Computed values

Compound & Symmetry & Theory & Remark & Result \\
\hline
Co2AgAl & P4/mmm, #123 & PBEsol & - & calculated band gap 0.0 eV \\
ordered Hg0.5Cd0.5S & Pna21, #33 & r²SCAN+SOC & The undoped crystal's own electrons and holes change the coefficient by 10 μV/K or more up to 10¹⁹ per cm³ at 900 K, and the second set's often at heavier doping and lower temperature too. Those values hang on the gap, and on giving electrons and holes the same relaxation time. r2SCAN usually makes a gap too narrow. HSE06 gives these bands a gap of 1.33 eV & undoped Seebeck coefficient (a, 600 K) -476 μV/K; undoped Seebeck coefficient (a, 900 K) -308 μV/K; undoped Seebeck coefficient (b, 900 K) -312 μV/K; undoped Seebeck coefficient (c, 600 K) -507 μV/K; undoped Seebeck coefficient (c, 900 K) -325 μV/K \\